Task: estimate the DFT (r2SCAN) result for K2CaSi2O5(CO3) (P6322).
Answer: calculated band gap E_g 4.55 eV

Q: What does GAM give for C8H9NOTe (P-1, No. 2) (external pressure of 1.5 GPa)?
A: The conduction-band effective mass is 2.44 m_e.

Task: estimate the hybrid DFT (HSE06) result for a random alloy of Zn0.244Mg0.756Se (F-43m, No. 216).
Answer: calculated band gap with SOC 3.18 eV and calculated band-gap bowing 0.43 eV

Q: What does r2SCAN+U+rVV10 give for CdMnBr4 (P2/m)?
A: The Mn–Br nearest-neighbor distance is 2.71 Å and the Cd–Br nearest-neighbor distance is 2.77 Å.

Task: estimate the r2SCAN+rVV10 result for NaTlBeI4 (P21/m).
Answer: E above hull 19 meV per atom, cohesive energy E_c 2.78 eV/atom, volumetric mass density 5.05 g/cm³ and DFT+SOC formation energy -0.854 eV/atom

Task: estimate the r2SCAN+U result for Ag3Mn(PO4)2 (P-1).
Answer: main component V_zz of the EFG tensor at Mn -3.39 ×10²¹ V/m², (V_xx − V_yy)/V_zz at the Mn site 0.61, absolute value of the nuclear quadrupole coupling constant of manganese 27.1 MHz, highest nuclear quadrupole resonance frequency of manganese 7.63 MHz, main component V_zz of the EFG tensor at P -1.64 ×10²¹ V/m² and (V_xx − V_yy)/V_zz at the P site 0.08

Q: What does Boltzmann equation in r2SCAN give for Cs2PbSi (I-4c2) (temperature: 300)?
A: The average phonon broadening relative to mode frequency at 300 K from the BTE with the r2SCAN functional is 10.08 %.

Q: What does DFT-LDA give for Ti2MoGe6 (C222)?
A: The DOS within ~0.2 eV of E_F is 0.341 states/eV per atom.